FeBe4Si (F-43m, #216) by r²SCAN => magnetic moment per formula unit 0.00 μB
Heusler Ni2MnGe by r²SCAN => total spin moment per formula unit 4.34 μB
plumbous oxide (PbO) (P-43m, #215) by r²SCAN => net moment 0.00 μB/formula unit
NaMg2B6C6 (P-31m, #162) by r²SCAN => magnetic moment 0.00 μB per formula unit
WRu2Ir (Ama2, #40) by r²SCAN => net moment per formula unit 0.00 μB
Ba6BiP3 (P21/m, #11) by r2SCAN+rVV10 => magnetic moment 0.00 μB per formula unit
LiMgBe3N3 (R-3m, #166) by r²SCAN => magnetic moment 0.00 μB/formula unit
Fe2TlSb2 (I4cm, #108) by PBE (remark: another spin order may be lower) => magnetic moment 4.20 μB/formula unit
CeNi2Cu2Al (Cmmm) by r²SCAN (remark: the magnetic order is undecided) => magnetic moment 0.00 μB per formula unit
HfMn2Ni9 (P4/mmm, #123) by r²SCAN => magnetic moment 11.29 μB per formula unit
Bi3InTe6 (R3m, #160) by rev-vdW-DF2 => magnetic moment 0.00 μB per formula unit
Ca3NiO4 (R-3c, #167) by GAM (remark: another spin order may be lower) => total magnetic moment 2.0 μB/formula unit
MoCu4Si3 (P4/mmm, #123) by r²SCAN => total spin moment per formula unit 0.00 μB
GaPO4 (I-4) by HSE06 => net magnetic moment 0.00 μB/formula unit
Na2NiO2 (Cmc21, #36) by r2SCAN+rVV10 => total magnetic moment 0.00 μB/formula unit
ThZnGe2 (I4/mmm, #139) by r2SCAN+rVV10 => magnetic moment 0.00 μB/formula unit
Ga2BiTe (P-3m1, #164) by r2SCAN+rVV10 => magnetic moment 0.00 μB per formula unit
Ni3Fe4 (I4/mmm, #139) by PBEsol => magnetic moment per formula unit 12.32 μB
LaPt4Si2 (P42/mnm, #136) by PBE => net moment 0.00 μB/formula unit
CoHfO3 (R-3, #148) by r2SCAN+U => magnetic moment 0.00 μB per formula unit
Ho2Au3Al4Si2 (Cmmm, #65) by r²SCAN (remark: 4f moments left out) => magnetic moment 0.00 μB per formula unit
Sr2CuF7 (C2/c, #15) by r²SCAN => net moment per formula unit 0.00 μB
Ca4Ni3B4N4 (P-42m, #111) by PBE => net moment 0.00 μB/formula unit
NaLiMgSn (F-43m) by r²SCAN => total magnetic moment per formula unit 0.00 μB
Os5GaAl7 (I4mm, #107) by r²SCAN => net magnetic moment per f.u. 0.00 Bohr magnetons
trisilver tetroxide (Ag3O4) (P21/c, #14) by r²SCAN (remark: the magnetic order is undecided) => total magnetic moment per formula unit 0.6 μB
CaCrOTe (Pmn21, #31) by PBEsol => magnetic moment 0.16 μB per formula unit
CaHgOCl2 (C2/m, #12) by r2SCAN+rVV10 => net magnetic moment 0.00 μB per formula unit
BaHf3N4 (R-3m) by r²SCAN => total spin moment 0.00 μB/formula unit
Na3GeSe3 (P21/c, #14) by r2SCAN+rVV10 => net moment per formula unit 0.00 μB
MnFePd2Ni4 (P4/mmm, #123) by LDA (remark: another spin order may be lower) => total spin moment per formula unit 9.55 μB
MoGeSi (I4mm, #107) by r²SCAN => magnetic moment 0.00 μB/formula unit